DFT results

Formula & Space group & Case & Theory & Result \\
\hline
Al12 Mo1 (110) & No. 204 & terminated by 2 Al, with 2 Al and Al beneath and, on the other side, terminated by 2 Al, with 2 Al and 2 Al beneath & DFT (r2SCAN) & mean surface energy 1.32 J/m²; mean tensile surface stress averaged over directions 0.7 N/m \\
Ca1 Cr2 O8 P2 (001) & No. 2 & terminated by half a layer of Cr, with O and O beneath and, on the other side, terminated by half a layer of Cr, with O beneath & r²SCAN+U & mean surface energy 0.71 J/m²; filled surface states above valence top 0.15 eV; empty surface states below conduction bottom 0.99 eV; mean tensile surface stress averaged over directions 0.3 N/m \\
Ni1 Pd3 (001) & No. 123 & Pd-terminated, with Pd and Ni beneath and, on the other side, Pd-terminated, with Ni beneath & DFT (r2SCAN) & mean surface energy 1.68 J/m²; mean tensile surface stress averaged over directions 1.7 N/m \\
Si1 Te2 Y3 (011) & No. 71 & Y-terminated, with Si beneath and, on the other side, Te-terminated, with Y beneath & r²SCAN+rVV10 & mean surface energy 1.11 J/m²; mean tensile surface stress averaged over directions 0.4 N/m \\
La2CP & P1 & (001) surface, ending in La over P & DFT (r2SCAN) & mean surface energy 1.02 J/m²; mean tensile surface stress averaged over directions 0.6 N/m \\
Ge1 Ti1 Y1 (101) & No. 139 & terminated by half a layer of Y, with Ti beneath and, on the other side, terminated by half a layer of Y, with Ge beneath & DFT (r2SCAN) & mean surface energy 1.78 J/m²; mean tensile surface stress averaged over directions 1.2 N/m \\
Ni3 Yb1 (10-11) & No. 166 & Yb-terminated, with Ni beneath and, on the other side, Ni-terminated, with Yb beneath & DFT (r2SCAN) & mean surface energy 1.77 J/m²; mean tensile surface stress averaged over directions 2.2 N/m \\
Ba1 In9 Ir2 (0001) & No. 191 & terminated by Ba (out of BaIr2In3), with 6 In beneath and, on the other side, terminated by Ir2In3 (out of BaIr2In3), with 6 In beneath & DFT (r2SCAN) & mean surface energy 0.89 J/m²; mean tensile surface stress averaged over directions 0.8 N/m \\
La6As5Se & C2/m & (010) surface, ending in La2As2 over La2As2 and, on the other side, ending in La2AsSe over La2As2 & r²SCAN+rVV10 & mean surface energy 1.31 J/m²; mean tensile surface stress averaged over directions 0.9 N/m \\
Ag1 Ga1 Se1 Te1 (11-1) & No. 9 & Ag-terminated, with Se beneath and, on the other side, Te-terminated, with Ga beneath & r²SCAN+rVV10 & mean surface energy 0.45 J/m²; mean tensile surface stress averaged over directions 0.1 N/m \\
Pd2HfIn & Fm-3m & (100) surface, ending in 2 Pd over HfIn and, on the other side, ending in HfIn over 2 Pd & DFT (r2SCAN) & mean surface energy 1.83 J/m²; mean tensile surface stress averaged over directions 2.6 N/m \\
Ca1 In2 Pd4 Y1 (10-11) & No. 187 & Ca-terminated, with Pd beneath and, on the other side, In-terminated, with Y beneath & DFT (r2SCAN) & mean surface energy 1.19 J/m²; mean tensile surface stress averaged over directions 1.0 N/m \\
Ca5Bi3O12 & P-62m & (11-20) surface, ending in 2 O over 2 Ca and, on the other side, ending in Ca2O2 over O & DFT (r2SCAN) & mean surface energy 1.06 J/m²; mean tensile surface stress averaged over directions -0.6 N/m \\
Zr3Te & I-4 & (101) surface, ending in Zr over Zr and Zr and, on the other side, ending in Te over Te and Zr & DFT (r2SCAN) & mean surface energy 1.28 J/m²; mean tensile surface stress averaged over directions 2.0 N/m \\
Cu2 S2 Se2 Si1 Zn1 (111) & No. 42 & terminated by half a layer of Zn, with S beneath and, on the other side, terminated by half a layer of Zn, with Se beneath & DFT (r2SCAN) & mean surface energy 0.52 J/m²; mean tensile surface stress averaged over directions 0.0 N/m \\
Al3 Cu3 Sc1 Zr2 (011) & No. 38 & Zr-terminated, with Cu beneath and, on the other side, Sc-terminated, with Cu beneath & DFT (r2SCAN) & mean surface energy 2.01 J/m²; mean tensile surface stress averaged over directions 1.3 N/m \\